DFT results

LaZn2SnAs (space group P4/nmm)
functional: PET-OMat-S (machine-learned potential)
cell volume: 226.9 Å³
number of atoms in the cell: 10

LaAuSn (space group P-6m2)
functional: r²SCAN
cell volume (3 atoms): 80.34 Å³

NaNi3O6 (space group C2/m)
functional: r2SCAN+rVV10
cell volume: 224.6 Å³
number of atoms in the cell: 20
volume per atom: 11.23 Å³

K4CdBi2 (space group R-3m)
functional: r²SCAN
cell volume (hexagonal axes): 989.1 Å³
number of atoms in the cell: 21

HoVO4 (space group I4_1/amd)
functional: vdW-DF3-opt2
cell volume: 315.6 Å³
number of formula units Z: 4
volume per atom: 13.15 Å³

LuAlTa2O8 (space group P2)
functional: revPBE
cell volume: 141.1 Å³
number of formula units Z: 1

NaGe2N3 (space group Cmc2_1)
functional: r²SCAN
cell volume: 292.3 Å³
number of atoms in the cell: 24

Li3LaP2 (space group P-3m1)
functional: r²SCAN
cell volume: 107.3 Å³
number of atoms in the cell: 6

In3GaAs3Sb (space group Pmm2)
functional: HSE06
cell volume: 228.0 Å³
number of formula units Z: 1
volume per atom: 28.50 Å³

Ba2WO5 (space group Pnma)
functional: r²SCAN
cell volume (Z = 4): 490.9 Å³

InSc2N3 (space group Immm)
functional: PET-MAD-S 1.6+D3(BJ) (machine-learned potential)
cell volume (Z = 2): 139.5 Å³
volume per atom: 11.63 Å³

B4 MgO
functional: LDA
cell volume: 46.87 Å³
number of atoms in the cell: 4

Cd2Be4Se3Te3 (space group P3m1)
functional: MS-B86bl
cell volume: 286.9 Å³
number of formula units Z: 1

KBeN (space group Cmce)
functional: PET-OMat-S (machine-learned potential)
remark: doubtful: it relaxed to a cell whose proportions differ from the given one's by over 8%
cell volume: 367.3 Å³
number of formula units Z: 8

Ba3Pt2 (space group R-3m)
functional: r2SCAN+rVV10
cell volume (hexagonal axes): 596.7 Å³
number of atoms in the cell: 15

ZnN6 (space group C2)
functional: HSE06
cell volume (28 atoms): 417.2 Å³

Zr4VN4 (space group I4/m)
functional: GGA-PBEsol
cell volume: 221.2 Å³
number of formula units Z: 2

Ga2S2Te (space group I4_1md)
functional: r²SCAN
cell volume: 519.6 Å³
number of formula units Z: 4

scheelite-type YAsO4
functional: r²SCAN
cell volume: 280.0 Å³
number of formula units Z: 4

cubic BSb
functional: optB88-vdW
cell volume (8 atoms): 147.1 Å³

Ti8AgPdZn2 (space group I4/mmm)
functional: r²SCAN
cell volume (Z = 2): 390.9 Å³

LaAs3O6 (space group P4332)
functional: HSE06
cell volume: 1370 Å³
number of formula units Z: 8

InGa4AlP4Sb2 (space group Cm)
functional: PET-MAD-S 1.6 (machine-learned potential)
cell volume (Z = 2): 574.5 Å³
volume per atom: 23.94 Å³

TaVH (space group Cm)
functional: GGA-PBEsol
cell volume: 66.49 Å³
number of formula units Z: 2

HgPSe3 (space group C2/c)
functional: r2SCAN+D3(BJ)
cell volume (Z = 8): 1020 Å³

MoReSe4 (space group Cm)
functional: LDA
cell volume: 235.2 Å³
number of formula units Z: 2

KLuTe2 (space group R-3m)
functional: vdW-DF-cx+U
cell volume (hexagonal axes): 402.2 Å³
number of atoms in the cell: 12

KAlTiO4 (space group P31c)
functional: r²SCAN
cell volume (Z = 2): 229.2 Å³

VRe2 (space group Fd-3m)
functional: GGA-PBEsol
cell volume: 367.9 Å³
number of atoms in the cell: 24

Ba4PbBr3 (space group I4/mmm)
functional: r2SCAN+rVV10
cell volume (16 atoms): 623.4 Å³

CuAlO2 (space group I-42d)
functional: LDA
cell volume: 167.6 Å³
number of atoms in the cell: 16
volume per atom: 10.47 Å³

GaB2NSb2 (space group P3m1)
functional: r²SCAN
cell volume: 97.37 Å³
number of atoms in the cell: 6
volume per atom: 16.23 Å³